Calculated properties

crystal  symmetry  system  method  remark  result
Ba-In-Ga-Sn compound Ba₂In₄GaSn₃  No. 115  -  r²SCAN  -  absorption cross section per unit volume of a small sphere in water from 400 to 700 nm 12 μm²/μm³; absorption cross section per unit volume of a small sphere in water from 700 to 1350 nm 4.8 μm²/μm³
bismuth diselenide (BiSe₂)  No. 12  P_Se center, 4i site at (0.42, 0, 0.04), under the growth conditions most favorable for the defect  r2SCAN+rVV10 with HSE06 band edges  further charges may be stable  formation energy with the Fermi level at midgap 1.18 eV
TlBrF  Pm  -  strained cells' stresses (r2SCAN)  -  AMSET input longitudinal modulus 28 GPa
cesium iron tin bromide Cs₂FeSnBr₆  No. 71  -  r2SCAN+U+rVV10 shifted to the HSE06 gap  -  direct-transition absorption coefficient α(589 nm) 0.00 per μm; ideal solar conversion efficiency of a 0.5 micron thick PV cell without phonon-assisted absorption 7.5 %
LaNiO3  R-3c  V substituting for La, 1 in 8  r2SCAN-L  doubtful  mean density of states in a window of roughly ±0.4 eV centred on E_F 0.220 states/eV per atom; cell spin magnetic moment 9.973 Bohr magnetons; largest on-site spin moment 1.097 Bohr magnetons
PtPb4  P4/nbm  -  r²SCAN  -  ε_2 at 3 eV excluding the intraband (Drude) term 14; ε_2 at 5 eV excluding the intraband (Drude) term 5.9
Ca-Zn-Al compound CaZn₄Al₂  No. 139  -  r²SCAN  -  ε_2 at 3 eV excluding the intraband (Drude) term 12; ε_2 at 5 eV excluding the intraband (Drude) term 3.0
Ac4O4BrCl3  I4mm  -  HLE17  doubtful  hole conductivity effective mass (directional harmonic mean) 2.508 m_0
thallium lanthanum plutonium sulfide Tl₃LaPu₂S₆  No. 12  -  r2SCAN+rVV10 shifted to the HSE06 gap  -  RI (λ = 589 nm, ⊥ ab plane) 2.52; refractive index at 589 nm for light polarized along a 2.60; refractive index for 589 nm light polarised parallel to the b-axis 2.63
C10H12O4  P-1  -  r2SCAN+rVV10 shifted to the HSE06 gap  -  RI at 589 nm (vibration direction 29° from b) 1.52; principal index of refraction at λ = 589 nm with vibration direction 50° from c 1.71; index of refraction at 37° to the a-axis for a wavelength of 589 nm 3.28
cesium lithium mercury fluoride Cs₂LiHg₃F₁₂  No. 148  -  r²SCAN  -  ΔH_f -1.9 eV/atom
magnesium ruthenium iridium germanide Mg₄RuIrGe₂  No. 187  -  PBEsol+SOC  -  plasma frequency 4.7 eV; root-mean-square Fermi velocity 0.50 ×10⁶ m/s; DOS at E_F summed over both spin channels 0.59 per eV per atom; λ_ep 0.55; transport electron-phonon coupling constant 0.66; λ_tr-weighted median phonon energy 10 meV
TlGaF6  R-3  +3% biaxial strain in the (0001) plane, other dimensions held  GLLB-SC  -  calculated bandgap energy 5.6 eV
Ni-Rh compound Ni₄Rh₃  No. 139  -  r²SCAN  -  ρ × λ (worst axis) 10.2 ×10⁻¹⁶ Ω m²; transport spin polarization 11 %
copper germanium selenide (Cu₂GeSe₃)  No. 9  Seᵢ center, defect formation energy minimized over growth conditions  r2SCAN with HSE06 band edges  further charges may be stable  E_f(q = 0, E_F = E_VBM) 2.46 eV; E_f(q = -2, E_F = E_VBM) 4.23 eV
Ca4ScSn3  I4/mcm  -  r²SCAN  -  ρ × λ (worst axis) 392 ×10⁻¹⁶ Ω m²
Cu-In-Sn compound CuInSn  No. 166  -  HSE06  -  ΔH_f 0.0 eV/atom
La-Cu-Zn-Ga compound LaCuZnGa₂  No. 119  -  r²SCAN  -  stiffness coefficient c11 165 GPa; stiffness coefficient c12 35.9 GPa; stiffness coefficient c13 61.9 GPa; stiffness coefficient c33 130 GPa; stiffness coefficient c44 52.8 GPa; stiffness coefficient c66 45.0 GPa
Cmc21 SrBi2Ta2O9(100) on F-43m VFeSb(100)  -  -  r2SCAN+rVV10  -  ideal work of separation (W_sep) 2.15 J/m2; minimum interfacial distance 1.73 Å; interface dipole 1.57 eV
AlAsO3  R-3  -  G0W0 with spin-orbit coupling  -  calculated bandgap energy 6.5 eV
ordered Rb₀.₈Na₀.₂H  No. 166  -  HSE06  -  calculated smallest direct gap 3.94 eV; calculated SOC-corrected band gap 3.88 eV
strontium lead sulfide SrPbS₂  No. 123  -  r2SCAN+rVV10  -  effective mass of holes in the a–b plane 0.17 m_0; m_h* (∥ c) 0.20 m_0
C₄H₂N₅NaO  No. 14  -  r2SCAN+rVV10  -  monolayer thickness between outermost atomic centers 9.45 Å; interlayer d-spacing of the bulk 10.16 Å; shortest interatomic distance between layers 1.82 Å
yttrium rhodium iridium boride Y₂Rh₃Ir₂B₄  No. 69  -  r²SCAN  -  zz component of the Y electric-field-gradient tensor in its principal axis system -6.80 ×10²¹ V/m²; Y quadrupolar asymmetry parameter η_Q 0.85; zz component of the B electric-field-gradient tensor in its principal axis system 0.68 ×10²¹ V/m²; B quadrupolar asymmetry parameter η_Q 0.70; magnitude of the B quadrupole coupling constant 0.665 MHz; highest-frequency B NQR line 0.358 MHz